DFT results

Task: estimate the r²SCAN+rVV10 result for orthorhombic RuC<sub>4</sub>O<sub>4</sub> [#72].
Answer: m<sub>h</sub>* along c 1.1 m_e, a-axis hole effective mass 7.5 m_e and b-axis hole mass m<sub>h</sub>,b 8.2 m_e

Q: What does r²SCAN+rVV10 give for monoclinic K<sub>2</sub>TeSe<sub>4</sub> [#12]?
A: The b-axis hole mass m<sub>h</sub>,b is 0.32 m_e, the hole effective mass at 8° from the c* axis is 0.61 m_e and the hole effective mass at 8 degrees from the crystallographic a direction is 1.4 m_e.

Q: What does r²SCAN+rVV10 give for monoclinic C<sub>6</sub>H<sub>24</sub>F<sub>6</sub>N<sub>2</sub>O<sub>2</sub>Sn [#12]?
A: The hole effective mass at 13° from [10−1] is 18 m_e and the hole effective mass at 25° from [101] is 26 m_e.

Q: What does r²SCAN+rVV10 give for orthorhombic Cs<sub>2</sub>AuVS<sub>4</sub> [#70]?
A: The a-axis hole effective mass is 0.90 m_e, the m<sub>h</sub>* along c is 1.9 m_e and the b-axis hole mass m<sub>h</sub>,b is 5.1 m_e.

Q: What does r²SCAN give for TlBaSrYCu2O7 [Pm]?
A: The a-axis hole effective mass is 0.43 m_e and the b-axis hole mass m<sub>h</sub>,b is 0.43 m_e.

Task: estimate the r²SCAN result for trigonal Rb<sub>3</sub>NaHg<sub>2</sub>H<sub>8</sub> [#164].
Answer: hole effective mass m<sub>h</sub>* in the (001) plane 2.8 m_e and m<sub>h</sub>* along c 1.0 m_e

Q: What does r²SCAN give for monoclinic Na<sub>5</sub>AlS<sub>4</sub> [#11]?
A: The hole effective mass at 6 degrees from the direction perpendicular to the bc plane is 3.2 m_e, the b-axis hole mass m<sub>h</sub>,b is 3.6 m_e and the effective mass of holes at 6° to the c-axis is 15 m_e.

Q: What does r²SCAN give for orthorhombic Ba(AsF<sub>6</sub>)(BF<sub>4</sub>) [#62]?
A: The b-axis hole mass m<sub>h</sub>,b is 18 m_e.

Task: estimate the r²SCAN+U result for Mg2MnTaO6 [P1].
Answer: effective mass of holes at 10° to the ac-plane normal 1.1 m_e, hole effective mass at 6° from [10−1] 2.8 m_e and hole effective mass at 13° from [111] 5.4 m_e

Task: estimate the r²SCAN result for monoclinic CsSc<sub>5</sub>S<sub>8</sub> [#12].
Answer: hole effective mass at 4 degrees from the crystallographic a direction 0.43 m_e, b-axis hole mass m<sub>h</sub>,b 0.75 m_e and hole effective mass at 4° from the c* axis 6.1 m_e

Task: estimate the r²SCAN+U+rVV10 result for trigonal NiNpCl<sub>6</sub> [#162].
Answer: hole effective mass m<sub>h</sub>* in the (001) plane 16 m_e and m<sub>h</sub>* along c 6.3 m_e

Task: estimate the r²SCAN+rVV10 result for monoclinic Cs<sub>3</sub>Er<sub>2</sub>PuS<sub>6</sub> [#12].
Answer: a-axis hole effective mass 37 m_e and b-axis hole mass m<sub>h</sub>,b 46 m_e

Q: What does r²SCAN+rVV10 give for monoclinic CsRbSiSeS<sub>2</sub> [#12]?
A: The hole effective mass at 3° from the c* axis is 2.9 m_e, the b-axis hole mass m<sub>h</sub>,b is 3.0 m_e and the hole effective mass at 3 degrees from the crystallographic a direction is 5.8 m_e.

Q: What does r²SCAN give for rhombohedral CaY<sub>2</sub>HfO<sub>6</sub> [#146]?
A: The hole effective mass m<sub>h</sub>* in the (001) plane is 6.2 m_e and the m<sub>h</sub>* along c is 7.2 m_e.

Q: What does r²SCAN+rVV10 give for triclinic C<sub>11</sub>H<sub>12</sub>O<sub>4</sub> [#2]?
A: The effective mass of holes at 3° to the c-axis is 3.8 m_e and the hole effective mass at 14 degrees from the crystallographic a direction is 17 m_e.

Q: What does r²SCAN give for trigonal Cs<sub>3</sub>NaNp<sub>2</sub>O<sub>9</sub> [#164]?
A: The hole effective mass m<sub>h</sub>* in the (001) plane is 3.0 m_e and the m<sub>h</sub>* along c is 4.4 m_e.

Task: estimate the r²SCAN+rVV10 result for Rb4AgBr3 [Cmmm].
Answer: m<sub>h</sub>* along c 0.76 m_e and b-axis hole mass m<sub>h</sub>,b 23 m_e

Q: What does r²SCAN+rVV10 give for orthorhombic RbNiThS<sub>3</sub> [#63]?
A: The a-axis hole effective mass is 2.4 m_e and the m<sub>h</sub>* along c is 3.2 m_e.

Q: What does r²SCAN+rVV10 give for monoclinic CsCd<sub>5</sub>Cl<sub>11</sub> [#12]?
A: The b-axis hole mass m<sub>h</sub>,b is 0.69 m_e and the a-axis hole effective mass is 3.4 m_e.

Task: estimate the r²SCAN+rVV10 result for triclinic C<sub>15</sub>H<sub>14</sub>N<sub>2</sub>OS [#2].
Answer: hole effective mass at 3° from [011] 14 m_e

Task: estimate the r²SCAN+U+rVV10 result for PbV2Cl6 [P-31m].
Answer: hole effective mass m<sub>h</sub>* in the (001) plane 6.2 m_e and m<sub>h</sub>* along c 2.3 m_e

Task: estimate the r²SCAN result for orthorhombic Mg<sub>3</sub>(AsO<sub>4</sub>)<sub>2</sub> [#64].
Answer: b-axis hole mass m<sub>h</sub>,b 1.1 m_e, a-axis hole effective mass 9.1 m_e and m<sub>h</sub>* along c 40 m_e

Q: What does r²SCAN+U give for orthorhombic CuNi<sub>3</sub>O<sub>4</sub> [#65]?
A: The b-axis hole mass m<sub>h</sub>,b is 0.54 m_e, the m<sub>h</sub>* along c is 2.1 m_e and the a-axis hole effective mass is 2.3 m_e.

Task: estimate the r²SCAN+U result for Sr2FeO3F [P4/nmm].
Answer: hole effective mass m<sub>h</sub>* in the (001) plane 0.88 m_e